PBE gives MgO2 (space group P42/mnm) a cell volume V (Z = 2) of 70.65 Å³.
PBEsol predicts that Ge<sub>5</sub>SSe<sub>3</sub>Te (space group R3m, rhombohedral) (remark: doubtful: it relaxed to a cell whose proportions differ from the given one's by over 8%) has a cell volume V (hexagonal axes) of 664.5 Å³, a number of formula units Z of 3 and a volume per atom of 22.15 Å³.
PET-OMat-S (machine-learned potential) gives TaPt (space group P4/nmm, tetragonal) a cell volume V (Z = 2) of 67.84 Å³.
HSEsol predicts that Mn5Si3-type Y<sub>5</sub>Si<sub>3</sub> has a cell volume V (16 atoms) of 384.5 Å³.
OFR2 predicts that BaPtGe3 (space group Fmm2) has a cell volume V (20 atoms) of 423.1 Å³ and a volume per atom of 21.16 Å³.
r2SCAN predicts that HgZn4Se2Te3 (space group R3m) has a cell volume V (hexagonal axes) of 823.0 Å³ and a number of formula units Z of 3.
r2SCAN predicts that Au<sub>7</sub>In<sub>2</sub>Bi (space group Cmmm, orthorhombic) has a cell volume V (Z = 2) of 446.2 Å³.
PET-OMAD-S+D3(BJ) (machine-learned potential) predicts that C<sub>12</sub>H<sub>12</sub>N<sub>2</sub>Te<sub>2</sub> (space group P-1, triclinic) has a cell volume V (28 atoms) of 295.9 Å³.
SevenNet-l3i5 (machine-learned potential) gives CaIrO3-type Ga2O3 (space group Cmcm) a cell volume V of 193.4 Å³, a number of atoms in the cell of 20 and a volume per atom of 9.672 Å³.
MACE-MPA-0 (machine-learned potential) predicts that monoclinic Mg₂LiAlSe₄ (space group Cm) has a cell volume V of 408.3 Å³ and a number of formula units Z of 2.
LDA gives TaW<sub>5</sub>Mo<sub>2</sub> (space group I4/mmm, tetragonal) a cell volume V of 248.3 Å³ and a number of formula units Z of 2.
PBEsol predicts that MgZnO<sub>2</sub> (space group Cm, monoclinic) has a cell volume V of 189.6 Å³ and a number of formula units Z of 4.
PBEsol gives HfTiNb<sub>2</sub>C<sub>2</sub>N<sub>2</sub> (space group P4/mmm, tetragonal) a cell volume V (8 atoms) of 86.16 Å³ and a volume per atom of 10.77 Å³.
PET-MAD-S 1.6 (machine-learned potential) predicts that Ta4AuC2As (space group P-6m2) has a cell volume V of 115.9 Å³ and a number of formula units Z of 1.
MACE-MPA-0 (machine-learned potential) gives Lu6In2S11O (space group P1) a cell volume V of 463.5 Å³ and a number of atoms in the cell of 20.
PBEsol predicts that Bi (space group Pnma, orthorhombic) has a cell volume V (4 atoms) of 132.9 Å³ and a volume per atom of 33.23 Å³.
PET-OMAD-S+D3(BJ) (machine-learned potential) gives NiAs-type MgSe (space group P6<sub>3</sub>/mmc, hexagonal) a cell volume V of 77.90 Å³ and a number of atoms in the cell of 4.
PBEsol predicts that RbAu<sub>3</sub>PI (space group P3m1, trigonal) has a cell volume V (Z = 1) of 186.3 Å³.
PBE gives SrZn2Ge2 (space group I4/mmm) a cell volume V of 209.9 Å³ and a number of atoms in the cell of 10.
MACE-MPA-0 (machine-learned potential) predicts that BAl<sub>2</sub>P<sub>3</sub> (space group P3m1, trigonal) has a cell volume V of 107.1 Å³ and a number of atoms in the cell of 6.
HSEsol predicts that Mg<sub>7</sub>Si<sub>4</sub>O<sub>14</sub>(OH)<sub>2</sub> (space group C2, monoclinic) has a cell volume V (58 atoms) of 529.0 Å³ and a volume per atom of 9.120 Å³.
r2SCAN predicts that Ca<sub>2</sub>NiSi (space group Amm2, orthorhombic) has a cell volume V (Z = 2) of 188.0 Å³.
r2SCAN+D3(BJ)-ATM predicts that In<sub>5</sub>Ga<sub>3</sub>Te<sub>2</sub>Se<sub>2</sub>S<sub>4</sub> (space group P3m1, trigonal) has a cell volume V of 442.3 Å³ and a number of formula units Z of 1.
r2SCAN+rVV10 predicts that RbKMoO<sub>4</sub> (space group C2/m, monoclinic) has a cell volume V (Z = 4) of 518.8 Å³ and a volume per atom of 18.53 Å³.